alpha-LiNbWO6 by r²SCAN → static k value 231.0
GeBiTe3 (space group R-3) by r2SCAN+D3(BJ)-ATM (remark: doubtful) → static k value 27.2